Computed values

## C<sub>4</sub>H<sub>14</sub>Br<sub>4</sub>N<sub>2</sub>Pb in P-1, (001) face, terminated by a half-occupied layer of Pb over 2 Br, from the bulk band edges
HSE06 hybrid DFT results
conduction band minimum below the vacuum level: 2.4 eV

## CrVMoO<sub>7</sub> in P-1, (010) face, terminated by O over CrO<sub>2</sub>, from the bulk band edges
HSE06 hybrid DFT results
conduction band minimum below the vacuum level: 4.2 eV

## SnPo in F-43m, (110) face, 10.2 Å slab
mTASK results
conduction band minimum below the vacuum level: 3.6 eV

## H<sub>2</sub>Cd<sub>2</sub>O<sub>3</sub>, Va<sub>H</sub><sup>0</sup> in a sheet, cell size N<sub>atoms</sub> = 28
HISS results
remark: doubtful
conduction band minimum below the vacuum level: 3.2 eV

## Y<sub>2</sub>BiSbO<sub>8</sub> in Cmmm, (010) face, 10.8 Å slab
r²SCAN+rVV10 results
conduction band minimum below the vacuum level: 6.4 eV

## RbYO<sub>2</sub> in R-3m, (10-11) face, terminated by a half-occupied layer of Rb over O, from the bulk band edges
HSE06 hybrid DFT results
conduction band minimum below the vacuum level: -1.4 eV

## Ba3Y(BO3)3 in R-3, (11-20) surface, ending in BaO over Ba, from the bulk band edges
r2SCAN meta-GGA results
conduction band minimum below the vacuum level: -1.1 eV

## downeyite (selenium dioxide), (100) face, terminated by O over SeO<sub>2</sub>, from the bulk band edges
r²SCAN+rVV10 results
conduction band minimum below the vacuum level: 4.5 eV

## MgHgSe<sub>2</sub> in R3m, (10-14) face, terminated by a half-occupied layer of MgHg over Se, from the bulk band edges
HSE06 hybrid DFT results
conduction band minimum below the vacuum level: 5.3 eV

## orthorhombic BaCu<sub>2</sub>S<sub>2</sub>, (210) face, terminated by S over S and Ba, from the bulk band edges
HSE06 hybrid DFT results
conduction band minimum below the vacuum level: 2.7 eV

## Yb<sub>4</sub>Mg<sub>3</sub>H<sub>14</sub> in P-62m, (20-21) face, terminated by 4 H (out of 5 H) over H, from the bulk band edges
r2SCAN meta-GGA results
conduction band minimum below the vacuum level: 2.5 eV

## KAuSe in Cmcm, (010) face, 12.2 Å slab
r2SCAN meta-GGA results
conduction band minimum below the vacuum level: 2.2 eV

## CaRhF<sub>6</sub> in R-3, (0001) face, terminated by 3 F over Rh, from the bulk band edges
r2SCAN meta-GGA results
conduction band minimum below the vacuum level: 8.8 eV

## SrSc<sub>2</sub>Se<sub>4</sub> in Pnma, (100) face, terminated by Sr over Se, from the bulk band edges
r²SCAN+rVV10 results
conduction band minimum below the vacuum level: 3.2 eV

## Cd<sub>3</sub>BeTe<sub>4</sub> in P-43m, (210) face, terminated by a half-occupied layer of Cd over Te, Cd (out of CdBe) and Te, from the bulk band edges
r²SCAN+rVV10 results
conduction band minimum below the vacuum level: 3.4 eV

## indium(III) telluride in P1, 2D sheet, 1-layer-thick film
rVV10 results
conduction band minimum below the vacuum level: 4.5 eV